Simulation summary

Crystal & Space group & Theory & Result \\
\hline
HgGeF$_{6}$ & R$\bar{3}$, no. 148 & r2SCAN meta-GGA & cell volume V (hexagonal axes, Z = 3) 321.4 Å³ \\
GaScBi2 & Ama2 & PET-OMAD-S (machine-learned potential) & cell volume V (32 atoms) 889.9 Å³; volume per atom 27.81 Å³ \\